DFT results

With DFT (r2SCAN), we obtain for cubic CoFeNi6 (Fm-3m) a conventional cell volume of 344.0 Å³ and a number of formula units Z of 4.